Simulation summary

[PBE] Ba2ZrPbO6 [P4/mmm]: unit cell volume = 157.5 Å³, number of formula units Z = 1
[r2SCAN] VFeRuSi [F-43m]: volume of the unit cell (16 atoms) = 194.9 Å³, volume per atom = 12.18 Å³
[HSE06] Hg2SnGeAs2P2 [C2]: conventional cell volume (16 atoms) = 403.6 Å³
[r2SCAN] Li2UCl6 [P-31m]: unit cell volume = 212.6 Å³, number of formula units Z = 1